First-principles data

1. MgGeAs2 [I-42d]: r2SCAN electronic permittivity by r2SCAN 10.02